Calculations on the 151Eu Mössbauer resonance in LaEuBr<sub>4</sub> (space group C2/c) with r2SCAN+rVV10 yield a Eu Mössbauer isomer shift with respect to EuF<sub>3</sub> of -14.6 mm/s, an e²qQ for Eu of 5.14 mm/s, an electric field gradient V<sub>zz</sub> at Eu of 4.09 ×10²¹ V/m² and a (V<sub>xx</sub> − V<sub>yy</sub>)/V<sub>zz</sub> at the Eu site of 0.85.
With DFT (r2SCAN), we obtain for the 151Eu Mössbauer resonance in orthoferrite EuFeO<sub>3</sub> a Eu Mössbauer isomer shift with respect to EuF<sub>3</sub> of -0.2 mm/s.
Calculations on the 151Eu Mössbauer resonance in EuY<sub>2</sub>F<sub>8</sub> (space group Cm) with DFT (r2SCAN) yield a Eu Mössbauer isomer shift with respect to EuF<sub>3</sub> of -16.3 mm/s, an e²qQ for Eu of 10.75 mm/s, an electric field gradient V<sub>zz</sub> at Eu of 8.56 ×10²¹ V/m² and a (V<sub>xx</sub> − V<sub>yy</sub>)/V<sub>zz</sub> at the Eu site of 0.31.